Calculated properties

| compound | symmetry | method | result |
|---|---|---|---|
| CuHgAl4 | P4/mmm | WC | volume of the unit cell (Z = 1) 107.1 Å³; volume per atom 17.85 Å³ |
| Pb2HgZnTe4 | #25 | DFT (PBEsol) | volume of the unit cell (8 atoms) 303.0 Å³ |
| LaAg3Si2 | #191 | PET-OMAD-S (machine-learned potential) | volume of the unit cell (6 atoms) 113.7 Å³ |
| Ga2Al2PSb3 | #8 | DFT (r2SCAN) | volume of the unit cell 427.6 Å³; number of atoms in the cell 16; volume per atom 26.73 Å³ |
| Mg5TiSn2 | #21 | DFT (PBEsol) | volume of the unit cell (Z = 2) 334.1 Å³ |
| Rb8Cu5Pd7S16 | #2 | r2SCAN+rVV10 | volume of the unit cell 853.9 Å³; number of atoms in the cell 36 |
| Ta2InC | P63/mmc | DFT (r2SCAN) | volume of the unit cell (8 atoms) 124.2 Å³ |
| In3PAs2 | #156 | PET-OMAD-S (machine-learned potential) | volume of the unit cell 163.7 Å³; number of formula units Z 1; volume per atom 27.28 Å³ |